{"formula": "LaYIr", "sg": "C2/m", "xc": "r2SCAN", "real part of the dielectric function at 633 nm": 1.1, "imaginary part of the relative permittivity at 633 nm": 13}
{"formula": "Li2Co(CO3)2·4H2O", "sg": "C2/c", "xc": "HSE06", "calculated energy band gap [eV]": 5.14}
{"formula": "Rb2Pt3Se4", "sg": "Fmmm", "xc": "rSCAN", "calculated energy band gap [eV]": 1.32}
{"formula": "Cs2Cd2O3", "sg": "P21/c", "xc": "r²SCAN+SOC", "spin splitting of the valence band [meV]": 0.00, "spin-splitting parameter α of the valence band [eV Å]": 0.00, "spin-orbit-induced spin splitting in the conduction band [meV]": 0.00, "spin-splitting coefficient α for conduction electrons [eV Å]": 0.00}
{"formula": "La4AsPTe2", "sg": "Pmm2", "case": "-2% biaxial strain in the (001) plane", "xc": "HSE06", "calculated energy band gap [eV]": 0.00}
{"formula": "TlV3O6(SeO3)2", "sg": "P63", "xc": "r2SCAN", "static dielectric constant": 14.4}
{"formula": "HfMnIrRh", "sg": "F-43m", "xc": "SOGGA11", "N(E) within ~0.2 eV of EF [states/eV per atom]": 0.373, "Fermi-surface average of vF [10⁵ m/s]": 3.759, "spin polarization around the Fermi energy [%]": -37.47, "VRH shear modulus G [GPa]": 54.67, "E_Hill [GPa]": 149.0, "elastic stiffness coefficient c11 [GPa]": 214.0}
{"formula": "scheelite-type BaMoO4", "sg": "I41/a", "case": "under biaxial strain of -0.75% in the (001) plane", "xc": "HSE06", "calculated energy band gap [eV]": 5.61, "expt.": "unstrained BaMoO4 (scheelite, I41/a): optical gap 4.5 eV (powder, ball-milled 5 h at 500 rpm, crystallite size 24 nm, UV-Vis absorption)"}
{"formula": "AgInP2Se6", "sg": "P-31c", "xc": "r²SCAN+rVV10 shifted to the HSE06 gap", "ordinary-ray index of refraction at a wavelength of 589 nm": 3.35, "refractive index at 589 nm for light polarized along c": 2.83}
{"formula": "FeIr3", "sg": "Imm2", "xc": "r2SCAN", "bulk modulus K [GPa]": 311}
{"formula": "Sr5Ta4O15", "sg": "P-3m1", "case": "n-type carriers", "xc": "HSE06+SOC", "absolute Seebeck coefficient S(T = 300 K) at doping level N = 1e+18 cm⁻³ [uV/K]": -516, "absolute Seebeck coefficient S(T = 300 K) at doping level N = 1e+19 cm⁻³ [uV/K]": -320, "absolute Seebeck coefficient S(T = 300 K) at doping level N = 1e+20 cm⁻³ [uV/K]": -142, "absolute Seebeck coefficient S(T = 300 K) at doping level N = 1e+21 cm⁻³ [uV/K]": -62}
{"formula": "C14H16CdN10O8", "sg": "P-1", "xc": "r²SCAN+rVV10", "number of 2p electrons per nitrogen atom in filled states": 3.4, "centroid of the occupied N 2p PDOS (E_VBM = 0) [eV]": -3.88, "number of 1s electrons per hydrogen atom in filled states": 0.5, "centroid of the occupied H 1s PDOS (E_VBM = 0) [eV]": -6.26}
{"formula": "SrMgGaGe2", "sg": "I-4m2", "xc": "r2SCAN", "reflectivity at 450 nm [%]": 55, "reflectivity at 550 nm [%]": 54, "reflectivity at 633 nm [%]": 48, "reflectivity at 650 nm [%]": 47}
{"formula": "La3Ir3Si7", "sg": "Amm2", "xc": "r2SCAN", "stiffness matrix element C11 [GPa]": 207, "stiffness matrix element C12 [GPa]": 76.6, "stiffness matrix element C13 [GPa]": 87.3, "stiffness matrix element C22 [GPa]": 211, "stiffness matrix element C23 [GPa]": 96.6, "stiffness matrix element C33 [GPa]": 241}
{"formula": "stannite Cu2ZnSnSe4", "case": "holes", "xc": "r²SCAN+SOC", "remark": "The undoped crystal's own electrons and holes change the coefficient by 10 μV/K or more up to 10¹⁹ per cm³ at 300 K, up to 10²⁰ at 600 K and up to 10²⁰ at 900 K, and the second set's often at heavier doping and lower temperature too. Those values, of which some even have their sign reversed, hang on the gap, and on giving electrons and holes the same relaxation time. r2SCAN usually makes a gap too narrow. HSE06 gives these bands a gap of 0.57 eV", "absolute Seebeck coefficient S(T = 300 K) at doping level N = 1e+18 cm⁻³ [uV/K]": -41, "absolute Seebeck coefficient S(T = 300 K) at doping level N = 1e+19 cm⁻³ [uV/K]": 154, "absolute Seebeck coefficient S(T = 300 K) at doping level N = 1e+20 cm⁻³ [uV/K]": 159, "absolute Seebeck coefficient S(T = 300 K) at doping level N = 1e+21 cm⁻³ [uV/K]": 62}
{"formula": "Fe3Pd6Al", "sg": "P21/m", "xc": "r2SCAN", "N(EF) [per eV per atom]": 0.44}
{"formula": "ZrSi2(010)/Si(001) interface with Ge substituted for Si", "case": "sheet concentration of 1.69×10¹⁴ atoms/cm²", "xc": "HSE06", "remark": "an idealized interface; the same calculation in r2SCAN failed its lab check", "Schottky barrier height change for electrons relative to the clean interface [eV]": -0.01}
{"formula": "CdZn3O4", "sg": "Pmn21", "case": "holes", "xc": "r²SCAN+SOC", "remark": "The undoped crystal's own electrons and holes change the coefficient by 10 μV/K or more up to 10¹⁹ per cm³ at 900 K, and the second set's often at heavier doping and lower temperature too. Those values, of which some even have their sign reversed, hang on the gap, and on giving electrons and holes the same relaxation time. r2SCAN usually makes a gap too narrow. HSE06 gives these bands a gap of 1.98 eV", "absolute Seebeck coefficient S(T = 900 K) at doping level N = 1e+18 cm⁻³ [uV/K]": -111, "absolute Seebeck coefficient S(T = 900 K) at doping level N = 1e+19 cm⁻³ [uV/K]": 555, "absolute Seebeck coefficient S(T = 900 K) at doping level N = 1e+20 cm⁻³ [uV/K]": 398, "absolute Seebeck coefficient S(T = 900 K) at doping level N = 1e+21 cm⁻³ [uV/K]": 210}
{"formula": "La2Pt3CuAs4", "sg": "P-4m2", "xc": "r2SCAN", "PDOS(EF) of lanthanum 5d orbitals per eV per atom of La": 0.30, "PDOS(EF) of lanthanum 4f orbitals per eV per atom of La": 0.078, "PDOS(EF) of platinum 5d orbitals per eV per atom of Pt": 0.20, "PDOS(EF) of copper 3d orbitals per eV per atom of Cu": 0.088, "PDOS(EF) of arsenic 4s orbitals per eV per atom of As": 0.023, "PDOS(EF) of arsenic 4p orbitals per eV per atom of As": 0.20}
{"formula": "Fr3TcO3", "sg": "P21/m", "xc": "r²SCAN+rVV10 shifted to the HSE06 gap", "calculated excess of the optical onset over the energy gap [eV]": 0.37, "photon energy hν at the 10 per micron onset of direct absorption [eV]": 3.21, "direct absorption coefficient at 589 nm [per μm]": 0.00, "maximum theoretical PV efficiency for a 0.5-micrometer-thick absorber (direct absorption only) [%]": 9.5}
{"formula": "zinc-blende ZnS", "case": "temperature: 300", "xc": "Boltzmann equation in r²SCAN", "Tr(κL)/3 at 300 K from DFT (r2SCAN) and the Boltzmann transport equation [W/(m·K)]": 35.99, "lowest directional κL at 300 K (r2SCAN) [W/(m·K)]": 36.0, "highest-to-lowest directional ratio of lattice thermal conductivity κl at 300 K obtained by solving the BTE with r2SCAN force constants": 1.00, "mean fractional phonon linewidth at T = 300 K from r²SCAN Boltzmann transport calculations [%]": 1.79, "relative coherence contribution to the lattice thermal conductivity at 300 K (BTE, r2SCAN) [%]": 1.08, "expt.": "thermal conductivity 27 W/(m K) (m-ZnS grade)"}
{"formula": "TlHg2PdBr8", "sg": "P-1", "xc": "r²SCAN+rVV10", "ΔEf [eV/atom]": -0.48}
{"formula": "WPt", "sg": "Amm2", "xc": "r2SCAN", "reflectivity at 450 nm [%]": 58, "reflectivity at 550 nm [%]": 59, "reflectivity at 633 nm [%]": 58, "reflectivity at 650 nm [%]": 58}
{"formula": "Mg4RuIrSn2", "sg": "P-6m2", "xc": "r2SCAN", "small-sphere absorption in water over the 400–700 nm range [μm²/μm³]": 21, "small-sphere absorption in water over the 700–1350 nm range [μm²/μm³]": 7.3}